First-principles data

When K1 O4 S1 in P-1, #2 is calculated with r2SCAN+rVV10, the unit cell volume (12 atoms) is 172.9 Å³.
We ran r2SCAN meta-GGA on Ag2 B2 S1 Se3 in P1, #1 and found that its unit cell volume is 171.1 Å³ and its number of formula units Z is 1.
We ran AM05 on SrRh2As2 in I4/mmm and found that its cell volume (Z = 2) is 193.0 Å³.
We ran r2SCAN+U on NiGeRuO5 in P-1 and found that its unit cell volume (Z = 2) is 163.0 Å³.
We ran GGA-PBEsol on ZrCoSi in Pnma and found that its unit-cell volume is 172.5 Å³, its number of formula units Z is 4 and its volume per atom is 14.37 Å³.
We ran vdW-DF-cx on monoclinic zirconium dioxide and found that its unit-cell volume is 140.1 Å³ and its number of atoms in the cell is 12.
We ran GGA-PBEsol on Al3 S1 Te2 in P-3m1, #164 and found that its unit cell volume is 129.5 Å³ and its number of atoms in the cell is 6.
When RbAlSe2O8 in P-3m1 is calculated with SevenNet-l3i5 (machine-learned potential), the volume of the conventional unit cell (Z = 1) is 203.3 Å³ and the volume per atom is 16.94 Å³.